Computed values

AlIn2P3 (P6322) by DFT-LDA -> cell volume (Z = 2) 226.3 Å³, volume per atom 18.86 Å³
ThTb3N4 (Cmmm) by r2SCAN meta-GGA -> unit-cell volume 249.1 Å³, number of atoms in the cell 16
Rh2CoMn3As3 (Amm2) by r2SCAN meta-GGA -> unit cell volume 260.1 Å³, number of formula units Z 2
Hf3Ge (P42/n) by r2SCAN meta-GGA -> cell volume 647.7 Å³, number of atoms in the cell 32
Co4SiGe (P-6m2) by MACE-MPA-0 (machine-learned potential) -> unit cell volume 67.51 Å³, number of formula units Z 1, volume per atom 11.25 Å³
Y6Rh5In (Immm) by r2SCAN meta-GGA -> cell volume V (Z = 2) 503.5 Å³
GdNaF4 (P3) by r2SCAN+rVV10 -> unit-cell volume 221.4 Å³, number of atoms in the cell 18
Nb2Cs3AsSe11 (Cc) by optB88-vdW -> volume of the unit cell (68 atoms) 2149 Å³